r2SCAN predicts that ordered In0.25Ga0.75 (space group P6_3/mmc) has an absorption of a small sphere in water (400 to 700 nm) of 1.9 μm²/μm³ and an absorption of a small sphere in water (700 to 1350 nm) of 0.56 μm²/μm³. r2SCAN predicts that CaRh3GaGe (space group P-6m2) has a mean Bader charge (Ca) of 1.45 e, a mean Bader charge (Rh) of -0.68 e, a mean Bader charge (Ga) of 0.36 e and a mean Bader charge (Ge) of 0.23 e. r2SCAN gives CaY2In3 (space group P4/mmm) a permittivity at 633 nm (ε1) of -0.64 and a permittivity at 633 nm (ε2) of 27. r2SCAN+rVV10 predicts that CsNa2Sb (space group Pmmn) has a calculated least direct gap of 0.88 eV and a calculated band gap with spin-orbit coupling of 0.79 eV. r2SCAN+U+rVV10 predicts that Rb3Mg2MnCl9 (space group P-3m1) has a net magnetic moment of 0.00 μB per atom. r2SCAN+rVV10 gives I4_1md NbAs(001)/Pm-3n Nb3Sn(100), lattice match 3 a shortest distance across of 2.62 Å. r2SCAN+rVV10 gives amorphous Hf56La37Si7 oxide (remark: a learned potential made the glass) a density of 7.66 g/cm³. PBEsol+DMFT predicts that Ni2P (space group I4/mcm) has a calculated band gap of 0.00 eV. Measurements on Ni2P (P-62m) find a band gap of 0 eV (metallic, no gap). r2SCAN predicts that NaRa2O6Br (space group Fm-3m) (-1.5% biaxial strain in (001), no Poisson relaxation) has a lowest optical phonon at the zone centre (negative if imaginary) of 97.17 cm⁻¹. r2SCAN predicts that Rh2HfSn (space group I4/mmm) has an elastic constant (C11) of 257 GPa, an elastic constant (C12) of 161 GPa, an elastic constant (C13) of 165 GPa, an elastic constant (C33) of 278 GPa, an elastic constant (C44) of 78.3 GPa and an elastic constant (C66) of 133 GPa. r2SCAN with HSE06 band edges gives Mg at the Lu position in Lu2WO6 (space group P2_12_12_1) (4a position with (x, y, z) = (0.01, 0.1, 0.47)) a transition level above valence band (0/-1) of 1.10 eV and a transition level below conduction band (0/-1) of 3.86 eV. r2SCAN with HSE06 band edges gives a CaMg/HfO2 stack (remark: a learned potential made the glass; doubtful) a hole barrier of 4.575 eV.